DFT results

1. Fm3̄m Pt(111) on Im3̄m V(110), coincidence cell 4: r2SCAN+rVV10 work of separation 6.72 J m⁻², shortest interatomic distance across the interface 2.53 Å, ΔΦ (Pt relative to V) 0.817 eV
2. Pnna GeAsSe(001) on I4/mmm CsAuCl₃(001): r2SCAN+rVV10 work of separation 0.17 J m⁻², shortest interatomic distance across the interface 3.45 Å, potential step due to the interface dipole 0.30 eV
3. P63/mmc Zr(10-11) on I41/amd YPO4(110): r2SCAN+rVV10 (remark: this method failed a lab check: work of separation) work of separation 1.48 J m⁻²
4. R3̄m Sr₃P₂O₈(011̄2) on F4̄3m InAs(110): r2SCAN+rVV10 work of separation 0.49 J m⁻², shortest interatomic distance across the interface 2.20 Å, potential step due to the interface dipole -0.93 eV